Computed values

ordered Hf0.5Zr0.5O2 in Pc, Ga incorporated on the Hf sublattice neighboring interstitial H, long-range-ordered alloy | r2SCAN | binding energy (positive if they attract) (Ga_Hf(0) + H_i(+1) → Ga_Hf–H_i(+1)) 0.27 eV | binding energy (positive if they attract) (Ga_Hf(-1) + H_i(+1) → Ga_Hf–H_i(0)) 0.56 eV | binding energy (positive if they attract) (Ga_Hf(-1) + H_i(-1) → Ga_Hf–H_i(-2)) 0.01 eV
quartz (silica) in P3221, Mg incorporated on the Si sublattice neighboring Mg incorporated on the Si sublattice | PBE0 (remark: Mg_Si–Mg_Si can rearrange into a lower defect; the host may rearrange around Mg_Si(0)) | binding energy (positive if they attract) (Mg_Si(0) + Mg_Si(0) → Mg_Si–Mg_Si(0)) 4.12 eV | binding energy (positive if they attract) (Mg_Si(-1) + Mg_Si(0) → Mg_Si–Mg_Si(-1)) 3.24 eV
diamond cubic silicon in Fd-3m, substitutional Ge impurity neighboring a substitutional P impurity | r2SCAN | binding energy (positive if they attract) (Ge_Si(0) + P_Si(+1) → Ge_Si–P_Si(+1)) -0.01 eV
monoclinic ZrO2 in P21/c, Si on Zr's site next to Ta on Zr's site | HSE06 | binding energy (positive if they attract) (Si_Zr(+1) + Ta_Zr(+1) → Si_Zr–Ta_Zr(+2)) 0.12 eV | binding energy (positive if they attract) (Si_Zr(0) + Ta_Zr(+1) → Si_Zr–Ta_Zr(+1)) 0.31 eV | binding energy (positive if they attract) (Si_Zr(-1) + Ta_Zr(0) → Si_Zr–Ta_Zr(-1)) 0.24 eV
monoclinic hafnium oxide in P21/c, Ca incorporated on the Hf sublattice neighboring Lu incorporated on the Hf sublattice | HSE06 | binding energy (positive if they attract) (Fermi level at mid-gap) -0.38 eV | binding energy (positive if they attract) (Fermi level at the conduction band's bottom) -0.38 eV
A-type lanthanum oxide, Ge incorporated on the La sublattice neighboring Y incorporated on the La sublattice | PBE0 (remark: Ge_La–Y_La(-1) has rearranged away from the named sites; the host may rearrange around Ge_La–Y_La(-1)) | binding energy (positive if they attract) (Ge_La(-1) + Y_La(0) → Ge_La–Y_La(-1)) 0.12 eV
rock-salt magnesium oxide, Al incorporated on the Mg sublattice neighboring Ga incorporated on the Mg sublattice | r2SCAN | binding energy (positive if they attract) (Al_Mg(+1) + Ga_Mg(+1) → Al_Mg–Ga_Mg(+2)) -0.41 eV | binding energy (positive if they attract) (Al_Mg(+1) + Ga_Mg(-1) → Al_Mg–Ga_Mg(0)) 0.38 eV
alpha-alumina, C incorporated on the Al sublattice neighboring C incorporated on the Al sublattice | HSE06 (remark: C_Al–C_Al(-6) may not be converged; the host may rearrange around C_Al(-3)) | binding energy (positive if they attract) (C_Al(-3) + C_Al(-3) → C_Al–C_Al(-6)) 3.03 eV
β-silicon nitride, O incorporated on the N sublattice neighboring antisite Si on the N sublattice | HSE06 (remark: the host may rearrange around O_N(0)) | binding energy (positive if they attract) (O_N(0) + Si_N(-1) → O_N–Si_N(-1)) 0.93 eV
IGZO in P2/m, Mg incorporated on the Zn sublattice neighboring an In monovacancy, long-range-ordered alloy | HSE06 (remark: Mg_Zn–v_In(-3) can rearrange into a lower defect; Mg_Zn–v_In can rearrange into a lower defect) | binding energy (positive if they attract) (Fermi level at the conduction band's bottom) -0.04 eV
wurtzite aluminum nitride, Ca incorporated on the Al sublattice neighboring Ca incorporated on the Al sublattice | PBE0 | binding energy (positive if they attract) (Ca_Al(+1) + Ca_Al(+1) → Ca_Al–Ca_Al(+2)) -0.11 eV | binding energy (positive if they attract) (Ca_Al(0) + Ca_Al(+1) → Ca_Al–Ca_Al(+1)) 0.27 eV | binding energy (positive if they attract) (Ca_Al(0) + Ca_Al(0) → Ca_Al–Ca_Al(0)) 0.17 eV | binding energy (positive if they attract) (Ca_Al(-1) + Ca_Al(0) → Ca_Al–Ca_Al(-1)) 0.19 eV | binding energy (positive if they attract) (Ca_Al(-1) + Ca_Al(-1) → Ca_Al–Ca_Al(-2)) -0.64 eV
4H-SiC in P63mc, F on C's site next to P on Si's site | r2SCAN | binding energy (positive if they attract) (F_C(+2) + P_Si(+1) → F_C–P_Si(+3)) -0.32 eV | binding energy (positive if they attract) (F_C(+1) + P_Si(+1) → F_C–P_Si(+2)) 0.40 eV | binding energy (positive if they attract) (F_C(0) + P_Si(+1) → F_C–P_Si(+1)) 1.25 eV | binding energy (positive if they attract) (F_C(-1) + P_Si(+1) → F_C–P_Si(0)) 1.75 eV
wurtzite zinc oxide, Mg incorporated on the Zn sublattice neighboring Mg incorporated on the Zn sublattice | r2SCAN | binding energy (positive if they attract) (Mg_Zn(0) + Mg_Zn(0) → Mg_Zn–Mg_Zn(0)) 0.00 eV
zinc-blende SiGe in F-43m, Ga on Si's site next to Sn on Ge's site, an ordered alloy | r2SCAN (remark: Sn_Ge(0) can rearrange into a lower defect) | binding energy (positive if they attract) (Ga_Si(-1) + Sn_Ge(0) → Ga_Si–Sn_Ge(-1)) -0.08 eV
CaF2 in Fm-3m, vacancy of Ca next to interstitial F | PBE0 (remark: v_Ca–F_i(-3) may not be converged) | binding energy (positive if they attract) (v_Ca(-2) + F_i(-1) → v_Ca–F_i(-3)) -0.78 eV
rutile GeO2 in P42/mnm, F on O's site next to N on O's site | PBE0 | binding energy (positive if they attract) (F_O(+1) + N_O(0) → F_O–N_O(+1)) 0.17 eV | binding energy (positive if they attract) (F_O(+1) + N_O(-1) → F_O–N_O(0)) 0.72 eV
bixbyite yttrium oxide, Al incorporated on the Y sublattice neighboring Si incorporated on the Y sublattice | HSE06 | binding energy (positive if they attract) (Fermi level at mid-gap) 0.69 eV | binding energy (positive if they attract) (between neutral defects) 0.71 eV
zinc-blende GaAs in F-43m, O on As's site next to Si on As's site | HSE06 (remark: the host may rearrange around O_As–Si_As(-2); the host may rearrange around O_As(-1)) | binding energy (positive if they attract) (Fermi level at the conduction band's bottom) -0.11 eV
cubic zinc telluride, N incorporated on the Te sublattice neighboring interstitial H | HSE06 (remark: the host may rearrange around N_Te–H_i(-2)) | binding energy (positive if they attract) (N_Te(-1) + H_i(-1) → N_Te–H_i(-2)) 0.54 eV
β-gallium oxide in C2/m, Be incorporated on the Ga sublattice neighboring Ca incorporated on the Ga sublattice | PBE0 (remark: the host may rearrange around Be_Ga–Ca_Ga(+1)) | binding energy (positive if they attract) (Be_Ga(+1) + Ca_Ga(0) → Be_Ga–Ca_Ga(+1)) 1.20 eV
rhombohedral LaAlO3 in R-3c, Mg on Al's site next to Mg on Al's site | PBE0 (remark: the host may rearrange around Mg_Al–Mg_Al(+2); a level of Mg_Al–Mg_Al may be missing) | binding energy (positive if they attract) (Mg_Al(+1) + Mg_Al(+1) → Mg_Al–Mg_Al(+2)) 0.51 eV